Simulation summary

Compound; Space group; Theory; Volume of the unit cell [Å³]; Number of formula units Z
Pb2SbTaO6; Amm2; PBEsol; 308.0; 2